Computed values

SrMg₅Sb₄ (P3̄m1), hole carriers
functional: HSE06 + spin-orbit coupling
Seebeck coefficient at 900 K and a carrier concentration of 1e+19 cm⁻³: 337 uV/K
Seebeck coefficient at 900 K and a carrier concentration of 1e+20 cm⁻³: 178 uV/K
Seebeck coefficient at 900 K and a carrier concentration of 1e+21 cm⁻³: 63 uV/K

CdI2-type SiS2 (P-3m1), holes
functional: HSE06 + spin-orbit coupling
Seebeck coefficient at 900 K and a carrier concentration of 1e+18 cm⁻³: 787 uV/K
Seebeck coefficient at 900 K and a carrier concentration of 1e+19 cm⁻³: 589 uV/K
Seebeck coefficient at 900 K and a carrier concentration of 1e+20 cm⁻³: 391 uV/K
Seebeck coefficient at 900 K and a carrier concentration of 1e+21 cm⁻³: 196 uV/K

CsLi₂Cl₃ (Pbcn), electrons as charge carriers
functional: HSE06 + spin-orbit coupling
Seebeck coefficient at 900 K and a carrier concentration of 1e+18 cm⁻³: -526 uV/K
Seebeck coefficient at 900 K and a carrier concentration of 1e+19 cm⁻³: -330 uV/K
Seebeck coefficient at 900 K and a carrier concentration of 1e+20 cm⁻³: -151 uV/K

Y₃Si₆N₁₁ (P4bm), electrons as charge carriers
functional: HSE06 + spin-orbit coupling
Seebeck coefficient at 900 K and a carrier concentration of 1e+18 cm⁻³: -754 uV/K
Seebeck coefficient at 900 K and a carrier concentration of 1e+19 cm⁻³: -556 uV/K
Seebeck coefficient at 900 K and a carrier concentration of 1e+20 cm⁻³: -357 uV/K
Seebeck coefficient at 900 K and a carrier concentration of 1e+21 cm⁻³: -157 uV/K

CuPt-ordered In₀.₅Ga₀.₅P (R3m), hole carriers
functional: r2SCAN + spin-orbit coupling
Seebeck coefficient at 900 K and a carrier concentration of 1e+18 cm⁻³: 652 uV/K
Seebeck coefficient at 900 K and a carrier concentration of 1e+19 cm⁻³: 460 uV/K
Seebeck coefficient at 900 K and a carrier concentration of 1e+20 cm⁻³: 269 uV/K
Seebeck coefficient at 900 K and a carrier concentration of 1e+21 cm⁻³: 116 uV/K

antiperovskite Er₃AlC, hole carriers
functional: r2SCAN + spin-orbit coupling
remark: The undoped crystal's own electrons and holes change the coefficient by 10 μV/K or more up to 10²⁰ per cm³ at 300 K, up to 10²¹ at 600 K and up to 10²¹ at 900 K, and the second set's often at heavier doping and lower temperature too. Those values, of which some even have their sign reversed, hang on the overlap, and on giving electrons and holes the same relaxation time. r2SCAN can close a real gap. In the DFT code and without spin-orbit coupling, HSE06 gives these bands no gap
Seebeck coefficient at 900 K and a carrier concentration of 1e+18 cm⁻³: -28 uV/K
Seebeck coefficient at 900 K and a carrier concentration of 1e+19 cm⁻³: -27 uV/K
Seebeck coefficient at 900 K and a carrier concentration of 1e+20 cm⁻³: -15 uV/K
Seebeck coefficient at 900 K and a carrier concentration of 1e+21 cm⁻³: 77 uV/K

Ba2Sn (Pnma), holes
functional: HSE06 + spin-orbit coupling
Seebeck coefficient at 900 K and a carrier concentration of 1e+18 cm⁻³: -82 uV/K
Seebeck coefficient at 900 K and a carrier concentration of 1e+19 cm⁻³: 146 uV/K
Seebeck coefficient at 900 K and a carrier concentration of 1e+20 cm⁻³: 226 uV/K
Seebeck coefficient at 900 K and a carrier concentration of 1e+21 cm⁻³: 106 uV/K

LaBi₅O₉ (Cm), electrons as charge carriers
functional: HSE06 + spin-orbit coupling
Seebeck coefficient at 900 K and a carrier concentration of 1e+18 cm⁻³: -675 uV/K
Seebeck coefficient at 900 K and a carrier concentration of 1e+19 cm⁻³: -476 uV/K
Seebeck coefficient at 900 K and a carrier concentration of 1e+20 cm⁻³: -280 uV/K
Seebeck coefficient at 900 K and a carrier concentration of 1e+21 cm⁻³: -99 uV/K

Li₂BaMg₂Ge₂ (R3̄m), hole carriers
functional: r2SCAN + spin-orbit coupling
remark: The undoped crystal's own electrons and holes change the coefficient by 10 μV/K or more up to 10²⁰ per cm³ at 300 K, up to 10²⁰ at 600 K and up to 10²⁰ at 900 K, and the second set's often at heavier doping and lower temperature too. Those values, of which some even have their sign reversed, hang on the overlap, and on giving electrons and holes the same relaxation time. r2SCAN can close a real gap. HSE06 gives these bands no gap
Seebeck coefficient at 900 K and a carrier concentration of 1e+18 cm⁻³: -37 uV/K
Seebeck coefficient at 900 K and a carrier concentration of 1e+19 cm⁻³: -34 uV/K
Seebeck coefficient at 900 K and a carrier concentration of 1e+21 cm⁻³: 76 uV/K

Mg₃Nb₆O₁₁ (P3̄m1), hole carriers
functional: r2SCAN + spin-orbit coupling
remark: The undoped crystal's own electrons and holes change the coefficient by 10 μV/K or more up to 10¹⁹ per cm³ at 600 K and up to 10²⁰ at 900 K, and the second set's often at heavier doping and lower temperature too. Those values, of which some even have their sign reversed, hang on the gap, and on giving electrons and holes the same relaxation time. r2SCAN usually makes a gap too narrow. HSE06 gives these bands a gap of 1.20 eV
Seebeck coefficient at 900 K and a carrier concentration of 1e+18 cm⁻³: -43 uV/K
Seebeck coefficient at 900 K and a carrier concentration of 1e+19 cm⁻³: 6 uV/K
Seebeck coefficient at 900 K and a carrier concentration of 1e+20 cm⁻³: 280 uV/K
Seebeck coefficient at 900 K and a carrier concentration of 1e+21 cm⁻³: 204 uV/K

lanthanum oxybromide (P4/nmm), hole carriers
functional: r2SCAN + spin-orbit coupling
Seebeck coefficient at 900 K and a carrier concentration of 1e+18 cm⁻³: 779 uV/K
Seebeck coefficient at 900 K and a carrier concentration of 1e+19 cm⁻³: 581 uV/K
Seebeck coefficient at 900 K and a carrier concentration of 1e+20 cm⁻³: 384 uV/K
Seebeck coefficient at 900 K and a carrier concentration of 1e+21 cm⁻³: 197 uV/K

Ga2AlN3 (Imm2), holes
functional: r2SCAN + spin-orbit coupling
Seebeck coefficient at 900 K and a carrier concentration of 1e+18 cm⁻³: 798 uV/K
Seebeck coefficient at 900 K and a carrier concentration of 1e+19 cm⁻³: 600 uV/K
Seebeck coefficient at 900 K and a carrier concentration of 1e+20 cm⁻³: 402 uV/K
Seebeck coefficient at 900 K and a carrier concentration of 1e+21 cm⁻³: 213 uV/K

SrMg2N2 (P-3m1), electrons
functional: HSE06 + spin-orbit coupling
Seebeck coefficient at 900 K and a carrier concentration of 1e+18 cm⁻³: -613 uV/K
Seebeck coefficient at 900 K and a carrier concentration of 1e+19 cm⁻³: -419 uV/K
Seebeck coefficient at 900 K and a carrier concentration of 1e+20 cm⁻³: -250 uV/K
Seebeck coefficient at 900 K and a carrier concentration of 1e+21 cm⁻³: -111 uV/K

AgTiF₅ (Immm), electrons as charge carriers
functional: r2SCAN + spin-orbit coupling
Seebeck coefficient at 900 K and a carrier concentration of 1e+18 cm⁻³: -825 uV/K
Seebeck coefficient at 900 K and a carrier concentration of 1e+19 cm⁻³: -627 uV/K
Seebeck coefficient at 900 K and a carrier concentration of 1e+20 cm⁻³: -429 uV/K
Seebeck coefficient at 900 K and a carrier concentration of 1e+21 cm⁻³: -236 uV/K

tungsten dichloride dioxide (Pmc2₁), hole carriers
functional: r2SCAN + spin-orbit coupling
Seebeck coefficient at 900 K and a carrier concentration of 1e+18 cm⁻³: 874 uV/K
Seebeck coefficient at 900 K and a carrier concentration of 1e+19 cm⁻³: 675 uV/K
Seebeck coefficient at 900 K and a carrier concentration of 1e+20 cm⁻³: 477 uV/K
Seebeck coefficient at 900 K and a carrier concentration of 1e+21 cm⁻³: 280 uV/K

Ba₃AlP₃ (Cmce), electrons as charge carriers
functional: HSE06 + spin-orbit coupling
Seebeck coefficient at 900 K and a carrier concentration of 1e+18 cm⁻³: -603 uV/K
Seebeck coefficient at 900 K and a carrier concentration of 1e+19 cm⁻³: -407 uV/K
Seebeck coefficient at 900 K and a carrier concentration of 1e+20 cm⁻³: -217 uV/K
Seebeck coefficient at 900 K and a carrier concentration of 1e+21 cm⁻³: -74 uV/K

ordered BaSe₀.₇₅S₀.₂₅ (R3̄m), electrons as charge carriers
functional: HSE06 + spin-orbit coupling
Seebeck coefficient at 900 K and a carrier concentration of 1e+18 cm⁻³: -635 uV/K
Seebeck coefficient at 900 K and a carrier concentration of 1e+19 cm⁻³: -437 uV/K
Seebeck coefficient at 900 K and a carrier concentration of 1e+20 cm⁻³: -243 uV/K
Seebeck coefficient at 900 K and a carrier concentration of 1e+21 cm⁻³: -82 uV/K

BaCaAs2O7 (P-1), electrons
functional: r2SCAN + spin-orbit coupling
Seebeck coefficient at 900 K and a carrier concentration of 1e+18 cm⁻³: -550 uV/K
Seebeck coefficient at 900 K and a carrier concentration of 1e+19 cm⁻³: -354 uV/K
Seebeck coefficient at 900 K and a carrier concentration of 1e+20 cm⁻³: -170 uV/K

ordered Hg₀.₅Cd₀.₅S (Pna2₁), hole carriers
functional: HSE06 + spin-orbit coupling
Seebeck coefficient at 900 K and a carrier concentration of 1e+18 cm⁻³: 713 uV/K
Seebeck coefficient at 900 K and a carrier concentration of 1e+19 cm⁻³: 516 uV/K
Seebeck coefficient at 900 K and a carrier concentration of 1e+20 cm⁻³: 320 uV/K
Seebeck coefficient at 900 K and a carrier concentration of 1e+21 cm⁻³: 139 uV/K

HgZnTe2 (Pmn21), electrons
functional: HSE06 + spin-orbit coupling
Seebeck coefficient at 900 K and a carrier concentration of 1e+18 cm⁻³: -310 uV/K
Seebeck coefficient at 900 K and a carrier concentration of 1e+19 cm⁻³: -144 uV/K

verbeekite (palladium diselenide), hole carriers
functional: HSE06 + spin-orbit coupling
Seebeck coefficient at 900 K and a carrier concentration of 1e+18 cm⁻³: -121 uV/K
Seebeck coefficient at 900 K and a carrier concentration of 1e+19 cm⁻³: 296 uV/K
Seebeck coefficient at 900 K and a carrier concentration of 1e+20 cm⁻³: 375 uV/K
Seebeck coefficient at 900 K and a carrier concentration of 1e+21 cm⁻³: 187 uV/K

selenium monosulfide (P1), hole carriers
functional: r2SCAN + spin-orbit coupling
Seebeck coefficient at 900 K and a carrier concentration of 1e+18 cm⁻³: 716 uV/K
Seebeck coefficient at 900 K and a carrier concentration of 1e+19 cm⁻³: 518 uV/K
Seebeck coefficient at 900 K and a carrier concentration of 1e+20 cm⁻³: 321 uV/K
Seebeck coefficient at 900 K and a carrier concentration of 1e+21 cm⁻³: 134 uV/K

wurtz-stannite Ag₂ZnSiS₄, hole carriers
functional: HSE06 + spin-orbit coupling
Seebeck coefficient at 900 K and a carrier concentration of 1e+18 cm⁻³: 717 uV/K
Seebeck coefficient at 900 K and a carrier concentration of 1e+19 cm⁻³: 519 uV/K
Seebeck coefficient at 900 K and a carrier concentration of 1e+20 cm⁻³: 322 uV/K
Seebeck coefficient at 900 K and a carrier concentration of 1e+21 cm⁻³: 139 uV/K

Ba₄Ti₃O₁₀ (I4/mmm), hole carriers
functional: r2SCAN + spin-orbit coupling
Seebeck coefficient at 900 K and a carrier concentration of 1e+18 cm⁻³: 842 uV/K
Seebeck coefficient at 900 K and a carrier concentration of 1e+19 cm⁻³: 644 uV/K
Seebeck coefficient at 900 K and a carrier concentration of 1e+20 cm⁻³: 446 uV/K
Seebeck coefficient at 900 K and a carrier concentration of 1e+21 cm⁻³: 251 uV/K